First-principles data

Compound; Case; Functional; Total-energy difference E − E_P3121 [meV atom⁻¹]
B2O3-I; relaxed from P31; DFT-PBEsol; 0.01
rutile-type SiO2; -; non-SCC DFTB (tight binding); 164.2